DFT results

TM gives Tl2SeCl4Br2 (I4/mmm) (-3% biaxial strain in the (001) plane) (remark: doubtful) a directional harmonic mean hole mass ⟨1/mh*⟩⁻¹ of 1.587 m₀.